Computed values

| Formula | Symmetry | Theory | Result |
|---|---|---|---|
| Ti8Al3 | No. 12 | r²SCAN | 3d orbital population per Ti atom (occupied states) 2.9; occupied Ti 3d band centre relative to E_F -1.25 eV; 3p orbital population per Al atom (occupied states) 2.6; occupied Al 3p band centre relative to E_F -2.50 eV |
| Mn2PdAu2 | No. 12 | r²SCAN | 3d orbital population per Mn atom (occupied states) 5.4; occupied Mn 3d band centre relative to E_F -3.64 eV; 4d orbital population per Pd atom (occupied states) 9.5; occupied Pd 4d band centre relative to E_F -3.10 eV; 5d orbital population per Au atom (occupied states) 9.7; occupied Au 5d band centre relative to E_F -5.11 eV |
| Ni(C2H8N2)(C2O4) | No. 12 | r2SCAN+rVV10 | 2p orbital population per N atom (occupied states) 4.1; mean energy of the filled nitrogen 2p states measured from the valence band edge -5.86 eV; 1s orbital population per H atom (occupied states) 0.6; mean energy of the filled hydrogen 1s states measured from the valence band edge -6.29 eV; 3d orbital population per Ni atom (occupied states) 8.3; mean energy of the filled nickel 3d states measured from the valence band edge -1.58 eV |
| LaRuSbO | No. 129 | r²SCAN | 5s orbital population per Sb atom (occupied states) 1.5; occupied Sb 5s band centre relative to E_F -9.82 eV; 5p orbital population per Sb atom (occupied states) 3.3; occupied Sb 5p band centre relative to E_F -3.29 eV; 2p orbital population per O atom (occupied states) 4.7; occupied O 2p band centre relative to E_F -4.17 eV |
| Tl3CeBi2Se6 | C2/m | r2SCAN+rVV10 | 6s orbital population per Tl atom (occupied states) 1.9; mean energy of the filled thallium 6s states measured from the valence band edge -5.28 eV; 6p orbital population per Tl atom (occupied states) 1.0; 5d orbital population per Ce atom (occupied states) 1.7; 4f orbital population per Ce atom (occupied states) 1.2; mean energy of the filled cerium 4f states measured from the valence band edge -0.21 eV |
| La2Cr2C3 | No. 12 | r²SCAN | 5d orbital population per La atom (occupied states) 2.1; 4f orbital population per La atom (occupied states) 0.2; occupied La 4f band centre relative to E_F -2.14 eV; 3d orbital population per Cr atom (occupied states) 4.9; occupied Cr 3d band centre relative to E_F -2.66 eV; 2p orbital population per C atom (occupied states) 3.2 |
| AgScP2O7 | No. 5 | r²SCAN | 2p orbital population per O atom (occupied states) 5.0; mean energy of the filled oxygen 2p states measured from the valence band edge -4.44 eV |
| Rb2AgInAs2 | No. 72 | r2SCAN+rVV10 | 5p orbital population per In atom (occupied states) 1.8; 4s orbital population per As atom (occupied states) 1.7; mean energy of the filled arsenic 4s states measured from the valence band edge -10.07 eV; 4p orbital population per As atom (occupied states) 4.2; mean energy of the filled arsenic 4p states measured from the valence band edge -2.02 eV |
| La5PdTe2 | No. 55 | r2SCAN+rVV10 | 5d orbital population per La atom (occupied states) 2.3; occupied La 5d band centre relative to E_F -1.81 eV; 4f orbital population per La atom (occupied states) 0.1; occupied La 4f band centre relative to E_F -1.71 eV; 4d orbital population per Pd atom (occupied states) 9.1; occupied Pd 4d band centre relative to E_F -3.75 eV |
| Pd8AgSe2 | No. 8 | r²SCAN | 4d orbital population per Pd atom (occupied states) 9.3; occupied Pd 4d band centre relative to E_F -2.58 eV; 4d orbital population per Ag atom (occupied states) 9.9; occupied Ag 4d band centre relative to E_F -4.00 eV; 4p orbital population per Se atom (occupied states) 4.1; occupied Se 4p band centre relative to E_F -5.76 eV |
| σ-Ta2Al | - | r²SCAN | 5d orbital population per Ta atom (occupied states) 4.1; occupied Ta 5d band centre relative to E_F -2.04 eV; 3p orbital population per Al atom (occupied states) 2.4; occupied Al 3p band centre relative to E_F -3.30 eV |
| LiGa2SbO6 | No. 15 | r²SCAN | 5p orbital population per Sb atom (occupied states) 1.1; mean energy of the filled antimony 5p states measured from the valence band edge -4.66 eV; 2p orbital population per O atom (occupied states) 5.0; mean energy of the filled oxygen 2p states measured from the valence band edge -2.39 eV |
| RhAuAl2 | No. 123 | r²SCAN | 4d orbital population per Rh atom (occupied states) 8.6; occupied Rh 4d band centre relative to E_F -3.38 eV; 5d orbital population per Au atom (occupied states) 9.6; occupied Au 5d band centre relative to E_F -5.94 eV; 3p orbital population per Al atom (occupied states) 2.2; occupied Al 3p band centre relative to E_F -4.90 eV |
| LaMoN3 | No. 161 | r²SCAN | 5d orbital population per La atom (occupied states) 1.2; mean energy of the filled lanthanum 5d states measured from the valence band edge -3.02 eV; 4f orbital population per La atom (occupied states) 0.2; mean energy of the filled lanthanum 4f states measured from the valence band edge -1.78 eV; 4d orbital population per Mo atom (occupied states) 3.7; mean energy of the filled molybdenum 4d states measured from the valence band edge -4.11 eV |
| AgAsSe2 | P4mm | r²SCAN | 4d orbital population per Ag atom (occupied states) 9.8; occupied Ag 4d band centre relative to E_F -3.73 eV; 4s orbital population per As atom (occupied states) 1.9; occupied As 4s band centre relative to E_F -10.92 eV; 4p orbital population per As atom (occupied states) 2.9; 4p orbital population per Se atom (occupied states) 4.5 |
| RbGdCl4 | P2/c | r2SCAN+rVV10 | 4p orbital population per Rb atom (occupied states) 6.0; mean energy of the filled rubidium 4p states measured from the valence band edge -8.24 eV; 5d orbital population per Gd atom (occupied states) 1.6; 4f orbital population per Gd atom (occupied states) 7.1; mean energy of the filled gadolinium 4f states measured from the valence band edge -3.24 eV; 3p orbital population per Cl atom (occupied states) 5.5 |